First-principles data

According to r2SCAN with HSE06 band edges, TaSi2 on InAlAs2(001) (remark: this method failed a lab check: a barrier's change between two contacts on one III–V crystal; this method failed a lab check: a barrier's change between two nitrides or other such compounds on Si or Ge) has an n-SBH of 0.41 eV and a p-SBH of 0.95 eV.
At the r2SCAN with HSE06 band edges level, a NiSi/Si (110) stack, with Ag segregated at the interface (remark: this method failed its lab check) shows an n-SBH of 0.52 eV and a p-SBH of 0.60 eV.
According to r2SCAN+rVV10 with HSE06 band edges, Fm-3m Au(111) on I4/m XeIF7(001), fit 2 (remark: this method failed a lab check: a barrier's change between two metals on one substrate) has an n-SBH of 0.667 eV and a p-SBH of 4.03 eV.
According to r2SCAN with HSE06 band edges, GdB2 on c-BN(001) (remark: this method failed its lab check; 4f levels left out) has an n-SBH of 2.86 eV and a p-SBH of 2.92 eV.
At the r2SCAN with hybrid band edges level, amorphous Zr0.6Sn0.4O2 on GaN (remark: a learned potential made the glass; this method failed a lab check: barrier for electrons) shows a conduction-edge offset (barrier for electrons) of 0.27 eV.
At the r2SCAN with HSE06 band edges level, a LaPt5/AlAs (110) stack (remark: this method failed its lab check) shows an n-SBH of 0.89 eV and a p-SBH of 1.11 eV.
According to r2SCAN+rVV10 with HSE06 band edges, the Mo (110)/NaO (10-10) interface (remark: this method failed a lab check: a barrier's change between two metals on one substrate) has an n-SBH of 2.09 eV and a p-SBH of 1.89 eV.
At the r2SCAN+rVV10 with HSE06 band edges level, the TaN (11-20) [P-62m]/Ca4Al6O13 (100) interface (remark: this method failed a lab check: a barrier's change between two metals on one substrate) shows an n-SBH of 3.16 eV and a p-SBH of 2.43 eV.
At the r2SCAN+rVV10 with HSE06 band edges level, V(110) on NaTaO3(001) (orthorhombic perovskite structure) shows an n-SBH of 0.144 eV.
According to r2SCAN with HSE06 band edges, Mg2Y on GaN(10-10) (remark: this method failed its lab check) has an n-SBH of 1.17 eV and a p-SBH of 1.98 eV.
According to r2SCAN+rVV10 with HSE06 band edges, I4/mmm In(101) on Cm ScAl3N4(010) [wurtzite (11-20)] (remark: this method failed a lab check: a barrier's change between two metals on one substrate) has an n-SBH of 1.90 eV and a p-SBH of 3.14 eV.
According to r2SCAN with HSE06 band edges, a C49-TiSi2/Si (111) stack, with Y segregated at the interface (remark: this method failed its lab check) has an n-SBH of 0.32 eV and a p-SBH of 0.79 eV.
According to r2SCAN with HSE06 band edges, Pt3Te4 on Ge(111) (remark: this method failed its lab check) has an n-SBH of 0.77 eV and a p-SBH of -0.12 eV.
According to r2SCAN+rVV10 with HSE06 band edges, the LaGa2 (0001)/YVO4 (100) interface (remark: this method failed a lab check: a barrier's change between two metals on one substrate) has an n-SBH of 0.265 eV and a p-SBH of 4.19 eV.
At the r2SCAN+rVV10 with HSE06 band edges level, Fm-3m ScS(100) on F-43m YPtSb(110) (remark: this method failed a lab check: a barrier's change between two metals on one substrate) shows an n-SBH of 0.84 eV and a p-SBH of -0.19 eV.
At the r2SCAN+rVV10 with HSE06 band edges level, Pm-3n Mo3Si(111) on P-3m1 SrZn2P2(0001) (remark: this method failed a lab check: a barrier's change between two metals on one substrate) shows an n-SBH of 0.64 eV and a p-SBH of 0.80 eV.
According to r2SCAN+rVV10 with HSE06 band edges, P6/mmm TaB2(10-11) on R3c Ag3AsSe3(11-20) (remark: this method failed a lab check: a barrier's change between two metals on one substrate) has an n-SBH of 1.08 eV and a p-SBH of 0.27 eV.
At the r2SCAN+rVV10 with HSE06 band edges level, the PrH2 (111)/CaS (100) interface (remark: this method failed a lab check: a barrier's change between two metals on one substrate; 4f levels left out) shows an n-SBH of 0.119 eV and a p-SBH of 3.28 eV.
According to r2SCAN+rVV10 with HSE06 band edges, R32 Ni3Se2(10-11) on R-3c InF3(11-20) (remark: this method failed a lab check: a barrier's change between two metals on one substrate) has an n-SBH of 0.45 eV and a p-SBH of 5.99 eV.
At the r2SCAN with HSE06 band edges level, a LaZn4/AlN (0001) stack (remark: this method failed its lab check) shows an n-SBH of 2.22 eV and a p-SBH of 3.39 eV.
At the r2SCAN+rVV10 with HSE06 band edges level, rock salt-type KBr (001) covered by Ti (0001) shows an n-SBH of 0.893 eV.
According to r2SCAN+rVV10 with HSE06 band edges, the ThGe (100)/In4Te3 (010) interface (remark: this method failed a lab check: a barrier's change between two metals on one substrate) has an n-SBH of 0.28 eV and a p-SBH of 0.19 eV.
At the r2SCAN+rVV10 with HSE06 band edges level, Li-terminated γ-LiAlO2-type LiAlO2 (101) covered by CuPd (110) shows an n-SBH of 3.07 eV.
According to r2SCAN+rVV10 with HSE06 band edges, the Ti3AlN (111)/YAlO3 (110) interface, coincidence cell 2 (remark: this method failed a lab check: a barrier's change between two metals on one substrate) has an n-SBH of 2.86 eV and a p-SBH of 4.49 eV.
According to r2SCAN+rVV10 with HSE06 band edges, Im-3m Ra(100) on P21/c La2SiO5(100) (remark: this method failed a lab check: a barrier's change between two metals on one substrate) has an n-SBH of 1.26 eV and a p-SBH of 4.99 eV.
According to r2SCAN with HSE06 band edges, a Mo/c-BN (110) stack (remark: this method failed its lab check) has an n-SBH of 3.03 eV and a p-SBH of 2.75 eV.
At the r2SCAN+rVV10 with HSE06 band edges level, the Au (110)/FeSi2 (110) interface (remark: this method failed a lab check: a barrier's change between two metals on one substrate) shows an n-SBH of 1.26 eV and a p-SBH of 0.366 eV.
At the r2SCAN+rVV10 with HSE06 band edges level, the MoSi2 (101)/tetragonal PbTiO3 (100) interface (remark: this method failed a lab check: a barrier's change between two metals on one substrate) shows an n-SBH of 0.50 eV and a p-SBH of 2.36 eV.
At the r2SCAN+rVV10 with HSE06 band edges level, the LaPd3 (110)/La2O2Te (103) interface (remark: this method failed a lab check: a barrier's change between two metals on one substrate) shows an n-SBH of 1.34 eV and a p-SBH of 1.28 eV.
According to r2SCAN+rVV10 with HSE06 band edges, SiC (110) (zinc blende type) covered by TiN (001) has an n-SBH of 0.69 eV.
At the r2SCAN+rVV10 with HSE06 band edges level, the Nb (111)/RbO (011) interface (remark: this method failed a lab check: a barrier's change between two metals on one substrate) shows an n-SBH of 2.64 eV and a p-SBH of 0.861 eV.
According to r2SCAN+rVV10 with HSE06 band edges, Fm-3m LaTe(100) on Pnma YScO3(100) (remark: this method failed a lab check: a barrier's change between two metals on one substrate) has an n-SBH of 1.90 eV and a p-SBH of 4.40 eV.